Computed values

ordered Ga$_{0.5}$Al$_{0.5}$BN$_{2}$ (#160), at 5 GPa by HSE06 → theoretical minimum direct band gap 5.136 eV
MgCdZnO3 (P3m1) by DD-r²SCANH → theoretical minimum direct band gap 2.299 eV
ordered Sr$_{0.5}$Ca$_{0.5}$CrO$_{4}$ (#119) by HSE06 → theoretical minimum direct band gap 3.929 eV, G$_{Hill}$ 25.21 GPa, Young's modulus E in the Hill approximation 67.06 GPa, single-crystal elastic constant C11 118.7 GPa, single-crystal elastic constant C12 16.64 GPa, single-crystal elastic constant C13 41.08 GPa
CsInBr$_{2}$ (#166), +1.5% biaxial strain in the (0001) plane by HSE06 → theoretical minimum direct band gap 3.752 eV, strain energy 0.882 meV/atom, avg. in-plane stress (+ = tension) 0.218 GPa
LaH2I (P-3m1) by LDA (VWN) → theoretical minimum direct band gap 2.391 eV
Cs$_{2}$Al$_{2}$P$_{2}$S (#12), -1% biaxial strain in the (001) plane by HSE12s+SOC → theoretical minimum direct band gap 2.763 eV, strain energy 1.491 meV/atom, avg. in-plane stress (+ = tension) -0.871 GPa
BaMg$_{2}$P$_{2}$O$_{8}$ (#147), -2% biaxial strain in the (0001) plane by r2SCAN → theoretical minimum direct band gap 5.612 eV
ScHfTaO6 (P42nm), +4.5% uniaxial strain along [100] by CAM-B3LYP → theoretical minimum direct band gap 8.323 eV